Calculated properties

Q: What does LDA give for Bi₃Y₄As (Pm-3m, #221) (remark: doubtful: it includes the strain energy of another functional's geometry)?
A: The ΔE_mix vs. Fm-3m YAs and Fm-3m YBi is 64.55 meV/atom.